We ran r²SCAN+rVV10 on single-layer α-In2Se3 (octahedral In down) on an In(101) electrode and found that its unrelaxed W_sep is 0.532 J m-2, its vertical separation dz at the interface is 2.94 Å and its WF of the contact is 3.98 eV. We ran r²SCAN+rVV10 on monolayer WSe2 on NiSi2(110) and found that its unrelaxed W_sep is 0.363 J m-2, its vertical separation dz at the interface is 3.381 Å, its WF of the contact is 4.935 eV and its change in E_vac after adding the 2D layer is -0.232 eV. We ran r²SCAN+rVV10 on single-layer arsenene on a HfN(100) electrode (remark: the sheet didn't stay whole) and found that its unrelaxed W_sep is 1.84 J m-2, its vertical separation dz at the interface is 2.83 Å, its WF of the contact is 2.30 eV and its change in E_vac after adding the 2D layer is 1.62 eV. When monolayer MoTe2 on NbC(100) is calculated with r²SCAN+rVV10, the unrelaxed W_sep is 0.797 J m-2, the vertical separation dz at the interface is 3.06 Å, the WF of the contact is 3.68 eV and the change in E_vac after adding the 2D layer is 0.244 eV. We ran r²SCAN+rVV10 on monolayer HfSe2 on Nb2CS2 and found that its unrelaxed W_sep is 0.277 J m-2, its vertical separation dz at the interface is 3.316 Å, its WF of the contact is 5.791 eV and its change in E_vac after adding the 2D layer is -0.118 eV. When single-layer GaTe on a VS2 electrode is calculated with r²SCAN+rVV10, the unrelaxed W_sep is 0.275 J m-2, the vertical separation dz at the interface is 3.44 Å, the WF of the contact is 5.67 eV and the change in E_vac after adding the 2D layer is -0.578 eV. We ran r²SCAN+rVV10 on single-layer BiOI on a TaS2 electrode and found that its unrelaxed W_sep is 0.253 J m-2, its vertical separation dz at the interface is 3.42 Å, its WF of the contact is 6.11 eV and its change in E_vac after adding the 2D layer is -0.149 eV. When single-layer GeS on a Nb(100) electrode is calculated with r²SCAN+rVV10 (remark: the sheet didn't stay whole), the unrelaxed W_sep is 4.21 J m-2, the vertical separation dz at the interface is 1.70 Å, the WF of the contact is 3.65 eV and the change in E_vac after adding the 2D layer is 0.511 eV. When single-layer PtSe2 on a W(111) electrode is calculated with r²SCAN+rVV10 (remark: the sheet didn't stay whole), the unrelaxed W_sep is 3.753 J m-2, the vertical separation dz at the interface is 1.71 Å, the WF of the contact is 4.221 eV and the change in E_vac after adding the 2D layer is 0.917 eV. When single-layer PtSe2 on an Ag(100) electrode is calculated with r²SCAN+rVV10, the unrelaxed W_sep is 0.902 J m-2, the vertical separation dz at the interface is 2.52 Å and the WF of the contact is 4.35 eV. We ran r²SCAN+rVV10 on single-layer MoS2 on a Pd(111) electrode and found that its unrelaxed W_sep is 1.394 J m-2, its vertical separation dz at the interface is 2.259 Å, its WF of the contact is 5.334 eV and its change in E_vac after adding the 2D layer is -0.227 eV. We ran r²SCAN+rVV10 on single-layer PtSe2 on a RhTe2 electrode and found that its unrelaxed W_sep is 0.386 J m-2, its vertical separation dz at the interface is 3.08 Å, its WF of the contact is 5.18 eV and its change in E_vac after adding the 2D layer is -0.240 eV.